Calculated properties

- Y4Sb2AsTe (space group P2/m): r²SCAN+rVV10 number of 4d electrons per yttrium atom in filled states 2.0, number of 5s electrons per antimony atom in filled states 1.5, DOS-weighted average of E − E_F over occupied Sb 5s states -9.69 eV, number of 5p electrons per antimony atom in filled states 3.9, DOS-weighted average of E − E_F over occupied Sb 5p states -2.77 eV, number of 4s electrons per arsenic atom in filled states 1.5
- ScB12 contact on 4H-SiC(0001): r²SCAN interface energy E_int 1.43 J/m2
- AgF6GaSn (space group P3): GGA-PBEsol frequency of the lowest Γ-point optical mode (negative values denote imaginary frequencies) 70.67 cm^-1, average ε_∞ 3.216, direction-averaged n(0) 1.793, birefringence (n_e − n_o) -0.100
- LaO6PdSb (space group P312), point defect Mg_La: HSE06 (remark: further charges may be stable) (+/0) charge transition level above the VBM 0.24 eV, (+/0) charge transition level below the CBM 3.31 eV, (0/−) charge transition level above the VBM 0.81 eV, (0/−) charge transition level below the CBM 2.74 eV
- Au2CoZr6 (space group P-62m): r²SCAN Zr 4d partial density of states at the Fermi level per eV per Zr atom 1.41, Co 3d partial density of states at the Fermi level per eV per Co atom 0.75, Au 5d partial density of states at the Fermi level per eV per Au atom 0.18
- Cu2S3Si (space group Cmc21): r²SCAN Cu rms displacement from equilibrium along a, ⟨u_a²⟩^(1/2), at 298 K 0.122 Å, rms displacement u_rms of Cu along [010] at T = 298 K 0.118 Å, rms vibrational amplitude of copper in the c direction at 298 K 0.110 Å, Si rms displacement from equilibrium along a, ⟨u_a²⟩^(1/2), at 298 K 0.081 Å, rms displacement u_rms of Si along [010] at T = 298 K 0.081 Å, rms vibrational amplitude of silicon in the c direction at 298 K 0.080 Å
- Al4Mo3Si2 (space group C2): r²SCAN DOS at E_F 0.49 per eV per atom
- CoNi2Pd (space group R3m): r²SCAN frequency of the lowest Γ-point optical mode (negative values denote imaginary frequencies) 74.47 cm^-1